r2SCAN+rVV10 gives La2BiSb (R-3m, no. 166) a mean Bader basin volume (La) of 24.8 Å³, a mean Bader basin volume (Bi) of 47.0 Å³ and a mean Bader basin volume (Sb) of 45.6 Å³.
r2SCAN predicts that SrAg2Zn10 (Fmmm, no. 69) has a states at the Fermi level per eV per atom of its element (Sr 4d) of 1.24, a states at the Fermi level per eV per atom of its element (Ag 4d) of 0.061 and a states at the Fermi level per eV per atom of its element (Zn 3d) of 0.007.
r2SCAN gives 1H-CaAlSi a shear modulus of 43.4 GPa, a Young's modulus of 105 GPa, a Poisson ratio of 0.21, a density of 2.36 g/cm³, a hydrostatic bulk modulus of 55.3 GPa and a universal anisotropy index of 0.44.
r2SCAN gives Ca3Nb4O12F2 (R-3m, no. 166) a mean Bader charge (Ca) of 1.68 e, a mean Bader charge (Nb) of 2.93 e, a mean Bader charge (O) of -1.26 e and a mean Bader charge (F) of -0.83 e.